DFT results

A H interstitial defect (H_i) in KCuS (Pnma, #62) was studied in r2SCAN+rVV10 with HSE06 band edges, where its no. of unpaired electrons for defect charge +1 equals 0.00, its no. of unpaired electrons for defect charge 0 equals 1 and its no. of unpaired electrons for defect charge -1 equals 0.00.
Within r2SCAN with HSE06 band edges, C at the O position (C_O) in YOF (P2_1/c, #14) (remark: further charges may be stable) is found to have a no. of unpaired electrons for defect charge +4 of 0.00, a no. of unpaired electrons for defect charge +2 of 2, a no. of unpaired electrons for defect charge +1 of 1, a no. of unpaired electrons for defect charge 0 of 2, a no. of unpaired electrons for defect charge -1 of 1 and a no. of unpaired electrons for defect charge -2 of 0.00.
Within r2SCAN with HSE06 band edges, a N vacancy (V_N) in Hf3N4 (C2/m, #12) (site 4i at 0.15 0 0.34) (remark: further charges may be stable) is found to have a no. of unpaired electrons for defect charge +3 of 0.00 and a no. of unpaired electrons for defect charge +2 of 1.
Within r2SCAN+rVV10 with HSE06 band edges, Be at the B position (Be_B) in Bi3B5O12 (Pnma, #62) (site 4c at 0.44 0.25 0.61) (remark: further charges may be stable) is found to have a no. of unpaired electrons for defect charge 0 of 1 and a no. of unpaired electrons for defect charge -1 of 0.00.
Within r2SCAN with HSE06 band edges, Fe on Zn's site in Zn2TaN3 (Cmc21) is found to have a no. of unpaired electrons for defect charge +2 of 4, a no. of unpaired electrons for defect charge +1 of 5, a no. of unpaired electrons for defect charge 0 of 4 and a no. of unpaired electrons for defect charge -1 of 3.
Sn at the Ga position (Sn_Ga) in BaGa4O7 (Pmn2_1, #31) (site 4b at 0.12 0.68 0.5) was studied in r2SCAN with HSE06 band edges, where its no. of unpaired electrons for defect charge +1 equals 0.00, its no. of unpaired electrons for defect charge 0 equals 1 and its no. of unpaired electrons for defect charge -1 equals 0.00.
Within r2SCAN with HSE06 band edges, a Cu interstitial defect (Cu_i) in Sn2O(SO4) (P-42_1c, #114) (remark: further charges may be stable) is found to have a no. of unpaired electrons for defect charge +2 of 1, a no. of unpaired electrons for defect charge +1 of 0.00 and a no. of unpaired electrons for defect charge -1 of 0.00.
F at the O position (F_O) in lithiowodginite (LiTa3O8) (site 8f at 0.15 0.05 0.06) was studied in r2SCAN with HSE06 band edges (remark: further charges may be stable), where its no. of unpaired electrons for defect charge +1 equals 0.00 and its no. of unpaired electrons for defect charge 0 equals 1.
Within r2SCAN with HSE06 band edges, a Nb vacancy (V_Nb) in Li4Ta3NbO12 (R3, #146) is found to have a no. of unpaired electrons for defect charge +2 of 1, a no. of unpaired electrons for defect charge +1 of 0.00, a no. of unpaired electrons for defect charge 0 of 1 and a no. of unpaired electrons for defect charge -5 of 0.00.
Fe on Zn's site in HgZn2Te3 (Cc) (site 4a at 0.0 0.42 0.0) was studied in r2SCAN+rVV10 with HSE06 band edges (remark: further charges may be stable), where its no. of unpaired electrons for defect charge +1 equals 5, its no. of unpaired electrons for defect charge 0 equals 4 and its no. of unpaired electrons for defect charge -1 equals 3.
Interstitial Ba in BaCa5Te6 (C2/m) was studied in r2SCAN+rVV10 with HSE06 band edges (remark: further charges may be stable), where its no. of unpaired electrons for defect charge +2 equals 0.00, its no. of unpaired electrons for defect charge +1 equals 1 and its no. of unpaired electrons for defect charge 0 equals 2.
Within r2SCAN with HSE06 band edges, Al at the Sc position (Al_Sc) in Sc2(CN2)3 (R-3c, #167) is found to have a no. of unpaired electrons for defect charge +1 of 1 and a no. of unpaired electrons for defect charge 0 of 0.00.
A Sn vacancy (V_Sn) in AgCuCdSnSe4 (I-4, #82) was studied in r2SCAN+rVV10 with HSE06 band edges, where its no. of unpaired electrons for defect charge +2 equals 0.00, its no. of unpaired electrons for defect charge +1 equals 1 and its no. of unpaired electrons for defect charge 0 equals 0.00.
A N vacancy (V_N) in C17H17ClN2O3 (P-1, #2) (site 2i at 0.46 0.76 0.42) was studied in r2SCAN+rVV10 with HSE06 band edges, where its no. of unpaired electrons for defect charge +1 equals 0.00, its no. of unpaired electrons for defect charge 0 equals 1 and its no. of unpaired electrons for defect charge -1 equals 0.00.
Zn vacancy in CdZn3Se4 (P-4m2) (site 2f at 0.5 0.5 0.26) was studied in r2SCAN+rVV10 with HSE06 band edges (remark: further charges may be stable), where its no. of unpaired electrons for defect charge +2 equals 0.00, its no. of unpaired electrons for defect charge -1 equals 1 and its no. of unpaired electrons for defect charge -2 equals 0.00.
An In antisite on the As site (In_As) in wurtzite InAs (P6_3mc, #186) was studied in r2SCAN+rVV10 with HSE06 band edges, where its no. of unpaired electrons for defect charge +1 equals 1 and its no. of unpaired electrons for defect charge 0 equals 2.